When C15H12AgF3N4O3S (P-1) is calculated with r²SCAN+rVV10, the nearest neighbours (Ag–N) is 2.15 Å.